Computed values

Mg2Pb2Zn3S7 [Cm], on the lattice of Mg2Cd2Zn3S7 / DFT (r2SCAN) / mean NN distance: 2.389 Å / mean distance d_avg of the 4 nearest atoms from the Pb site: 2.853 Å
Ba2CaF6 [Immm], on the lattice of Ba2PbF6 / DFT (r2SCAN) / mean NN distance: 2.526 Å / mean distance d_avg of the 8 nearest atoms from the Ca site: 2.506 Å
MnIr5, slab cut parallel to the (010) plane, about 11 Å thick, with Rh for the outermost Ir / DFT (PBEsol) / mean NN distance: 2.608 Å / height difference Δz between the highest and lowest atoms: 9.195 Å / distance from a substituted site to the nearest host atom in the film: 2.583 Å
MgYZn2Ga [I-4m2], on the lattice of MgYZn2Pb / DFT (r2SCAN) / mean NN distance: 2.736 Å / mean distance d_avg of the 8 nearest atoms from the Ga site: 2.883 Å
Ge4S3Se3Te2 [P3m1], on the lattice of Sn4S3Se3Te2 / rVV10 / mean NN distance: 2.713 Å / mean distance d_avg of the 6 nearest atoms from the Ge site: 2.747 Å
SrGe2P2 [R-3m], +1.5% uniaxial strain along [0001], other dimensions held / r²SCAN+rVV10 / mean NN distance: 2.623 Å / smallest first-neighbour distance of germanium: 2.518 Å / largest Ge–ligand distance in the first coordination shell: 2.518 Å
Sr2NH [R3m], on the lattice of Ba2NH / hybrid DFT (HSE06) / mean NN distance: 2.716 Å / mean distance d_avg of the 6 nearest atoms from the Sr site: 2.892 Å
LaAuPb [P63mc], +1.5% shear strain between [1-100] and [0001] / DFT (r2SCAN) / mean NN distance: 2.990 Å / smallest first-neighbour distance of gold: 2.905 Å / largest Au–ligand distance in the first coordination shell: 3.214 Å
K2AgNbO4 [I-4], on the lattice of K2NaNbO4 / DFT (PBEsol) / mean NN distance: 2.112 Å / mean distance d_avg of the 4 nearest atoms from the Ag site: 2.305 Å
Pd8Te, slab cut parallel to the (110) plane, about 12 Å thick, with Pt for the outermost Pd / DFT (PBEsol) / mean NN distance: 2.714 Å / height difference Δz between the highest and lowest atoms: 9.760 Å / distance from a substituted site to the nearest host atom in the film: 2.700 Å
IrCoAl2 [P4/mmm], on the lattice of IrCoGa2 / DFT (r2SCAN) / mean NN distance: 2.527 Å / mean distance d_avg of the 14 nearest atoms from the Al site: 2.721 Å
Ba2PtPd [P21/m], (010) slab, 4.6 Å film / DFT (r2SCAN) / mean NN distance: 2.884 Å / film thickness (nucleus to nucleus): 3.685 Å / shortest interatomic distance d_min: 2.644 Å
RhCu5 [P4/mmm], (110) slab, 3.7 Å film / DFT (r2SCAN) / mean NN distance: 2.450 Å / film thickness (nucleus to nucleus): 1.762 Å / shortest interatomic distance d_min: 2.430 Å
WCo2Al [Fm-3m], on the lattice of TaCo2Al / DFT (PBEsol) / mean NN distance: 2.549 Å / mean distance d_avg of the 8 nearest atoms from the W site: 2.549 Å
NbWAl2Rh2 [Imm2], on the lattice of NbWRu2Rh2 / DFT (r2SCAN) / mean NN distance: 2.643 Å / mean distance d_avg of the 6 nearest atoms from the Al site: 2.513 Å
Sc4Co2Sn5 [C2/m], on the lattice of Y4Co2Sn5 / DFT (r2SCAN) / mean NN distance: 2.719 Å / average Sc-site bond length (first coordination sphere): 3.390 Å